We ran GGA-PBEsol on AuAgCl6 [R-3] and found that its shear modulus (Hill average) is 8.87 GPa, its Young's modulus (Hill average) is 22.77 GPa, its elastic constant C11 is 24.38 GPa, its elastic constant C12 is 6.55 GPa and its elastic constant C13 is 19.83 GPa.

When Zr2VRh3 [Immm] is calculated with PET-OMat-S (machine-learned potential), the shear modulus (Hill average) is 40.24 GPa, the Young's modulus (Hill average) is 111.9 GPa, the Poisson's ratio (Hill average) is 0.391, the longitudinal speed of sound in a polycrystal is 5.033 km/s, the transverse speed of sound in a polycrystal is 2.132 km/s and the elastic Debye temperature is 279.4 K.

We ran MACE-MPA-0 (machine-learned potential) on silver tetrachlorogallate (AgGaCl4) [I-4] and found that its shear modulus (Hill average) is 1.92 GPa, its Young's modulus (Hill average) is 5.15 GPa, its elastic constant C11 is 7.80 GPa, its elastic constant C12 is 2.69 GPa, its elastic constant C13 is 5.58 GPa and its elastic constant C33 is 7.68 GPa.

When Ca2ScAgTe4 [P2/m] is calculated with PET-OMAD-S (machine-learned potential), the shear modulus (Hill average) is 24.02 GPa, the Young's modulus (Hill average) is 61.95 GPa, the Poisson's ratio (Hill average) is 0.290, the longitudinal speed of sound in a polycrystal is 3.850 km/s, the transverse speed of sound in a polycrystal is 2.095 km/s and the elastic Debye temperature is 228.6 K.